Task: estimate the rSCAN result for ordered Sc₀.₅In₀.₅N [P3m1] (remark: doubtful: it includes the strain energy of another functional's geometry).
Answer: E_f -1.02 eV atom⁻¹

Task: estimate the r2SCAN+rVV10 result for GdFeCl [P3̄m1].
Answer: E_f -1.16 eV atom⁻¹

Q: What does PET-OMat-S (machine-learned potential) give for Fe5GaSi2 [I4/mmm]?
A: The E_f is -0.28 eV atom⁻¹.

Task: estimate the r2SCAN meta-GGA result for Mg₄Al₆O₁₂Te [I4̄3m].
Answer: E_f -3.03 eV atom⁻¹

Q: What does r2SCAN+U+rVV10 give for WBr₃Cl [P1̄]?
A: The E_f is -0.63 eV atom⁻¹.

Q: What does r2SCAN meta-GGA give for LiAgTiF6 [P-31c]?
A: The E_f is -3.04 eV atom⁻¹.

Q: What does vdW-DF-cx give for TiSi3C4 [R3m]?
A: The E_f is -0.17 eV atom⁻¹.

Q: What does B3LYP give for hexagonal InGaO₃ [P6₃/mmc]?
A: The E_f is -1.84 eV atom⁻¹.